r²SCAN predicts that CuMg7O8 [#123] has a lattice constant a of 4.211 Å, a lattice constant c of 8.382 Å, a density of 4.040 g/cm³ and a mean distance to the nearest neighbour of 2.089 Å.
r²SCAN gives W2Mo9 [C2/m] a shear modulus of 132 GPa, a Young's modulus of 343 GPa, a Poisson ratio of 0.30, a density of 11.9 g/cm³, a hydrostatic bulk modulus of 282 GPa and a universal anisotropy index of 0.18.
r²SCAN predicts that Ga21Ni10Tb4 [#12] has a plasma frequency of 3.61 eV, a rms Fermi velocity of 5.16 ×10⁵ m/s, a resistivity times mean free path of 20.7 ×10⁻¹⁶ Ω m², a lowest plasma frequency of 1.73 eV, a highest plasma frequency of 5.52 eV and a resistivity times mean free path along best axis of 9.29 ×10⁻¹⁶ Ω m².
r²SCAN gives Ba5O21Y8Zn4 [#87] (remark: without LO-TO splitting) a highest zone-center phonon of 598 cm⁻¹.
r²SCAN+U shifted to the HSE06 gap predicts that CeFe2GeO6 [#12] has a refractive index at long wavelengths of 2.18, an electronic permittivity of 4.75, a refractive index at 589 nm of 2.36, a birefringence at long wavelengths of 0.047, a birefringence at 589 nm of 0.036 and an onset of direct absorption at 1 per μm of 2.15 eV.
r²SCAN, with HSE06's ε∞ predicts that OV [#59] has a static dielectric constant of 11.
r²SCAN predicts that iridarsenite (As2Ir) has an electron mass (along a) of 0.89 m_e, an electron mass (along b) of 1.4 m_e and an electron mass (normal to the ab plane) of 2.1 m_e.
r²SCAN+rVV10 with HSE06 band edges gives tetragonal TiAl3(112) on a cubic Cs2PbCl6(100) substrate (remark: this method failed a lab check: a barrier's change between two metals on one substrate) an electron barrier of 0.48 eV and a hole barrier of 1.94 eV.
r²SCAN+rVV10 gives rutile RuO2(110) deposited on orthorhombic Na2PtO2(010) (remark: this method failed a lab check: work of separation) a work of separation of 1.39 J/m².
r²SCAN gives CaS2Y [#123] (remark: metallic, and in good metals electrons carry most of the heat) an electronic thermal conductivity by Wiedemann Franz at 300 K of 40 W/(m K), a bulk over shear modulus of 1.51, a longitudinal sound speed of 6.44 km/s, a transverse sound speed of 3.82 km/s, a mean sound speed of 4.23 km/s, a Debye temperature of 451 K and a minimum lattice thermal conductivity of 1.0 W/(m K).
ensemble Monte Carlo (on r²SCAN's valleys corrected by HSE06) gives MgSe3Zn2 [#9] a mean velocity of electrons over their first 50 nm at 100 kV/cm of 2.76 10⁷ cm/s and a drift velocity of electrons at 100 kV/cm of 1.11 10⁷ cm/s.
r²SCAN predicts that FeNaSe3Ta [#11] has a sizes of spin moments (with spin-orbit coupling, Fe) of 2.73 μB and a sizes of spin moments (with spin-orbit coupling, Ta) of 0.44 μB.
r²SCAN gives Cu3Y5 [#2] a formation energy of -0.1 eV per atom.
r²SCAN with spin–orbit coupling gives Cr2HgSSe3 [#44] a magnetic anisotropy constant of 0.012 MJ/m³, a magnetic anisotropy energy of 0.0059 meV per magnetic atom and a spin magnetisation of 0.46 T.
HSE06 predicts that CN2O2Pu2 [#164] has a calculated band gap of 2.9 eV.
r²SCAN+rVV10 predicts that HfSeS [C2/m] has a field gradient Vzz (Se) of 0.71 ×10²¹ V/m², a field gradient's asymmetry (Se) of 0.50, a field gradient Vzz (S) of -0.95 ×10²¹ V/m², a field gradient's asymmetry (S) of 0.40, a quadrupole coupling size (S) of 1.60 MHz and a highest NQR line (S) of 0.821 MHz.
r²SCAN gives Cs2O12Pa3U [#166] a states at the Fermi level per eV per atom of its element (Pa 6d) of 0.013, a states at the Fermi level per eV per atom of its element (Pa 5f) of 0.23, a states at the Fermi level per eV per atom of its element (U 6d) of 0.006, a states at the Fermi level per eV per atom of its element (U 5f) of 0.27 and a states at the Fermi level per eV per atom of its element (O 2p) of 0.65.
r²SCAN+U predicts that CaFeSn(PO4)3 [R3c] has a bulk modulus of 133 GPa.
HISS gives CaF2-type NiSi2 (strained +6.75% in shear between [110] and [001]) a lowest optical phonon at the zone centre (negative if imaginary) of 294.6 cm⁻¹.
r²SCAN gives Cu2Mg4Zn3 [#12] a volume of 17 Å³ per atom.
r²SCAN+rVV10 gives (C12H14N2)Br2 [#2] a field gradient Vzz (N) of -2.43 ×10²¹ V/m², a field gradient's asymmetry (N) of 0.20, a quadrupole coupling size (N) of 1.20 MHz, a highest NQR line (N) of 0.962 MHz, a field gradient Vzz (Br) of -1.49 ×10²¹ V/m² and a field gradient's asymmetry (Br) of 0.76.
a learned potential gives amorphous SiYTiScON (16.3 at.% Si, 15.9 at.% Y, 3.5 at.% Ti, 3.1 at.% Sc, 47.1 at.% O and 14.1 at.% N) a density of 3.969 g/cm³, a number density of 76.307 atoms/nm³ and a mean coordination of the cations of 5.332.
r²SCAN+rVV10 gives Be24Mg6S5Se25 [#6] a volume of 17 Å³ per atom.
r²SCAN predicts that Nd2Cu(SO4)2(TeO3)2 [P-1] has a rms displacement at 298 K (Nd, a) of 0.085 Å, a rms displacement at 298 K (Nd, b) of 0.078 Å, a rms displacement at 298 K (Nd, c) of 0.084 Å, a rms displacement at 298 K (Cu, a) of 0.075 Å, a rms displacement at 298 K (Cu, b) of 0.105 Å and a rms displacement at 298 K (Cu, c) of 0.096 Å.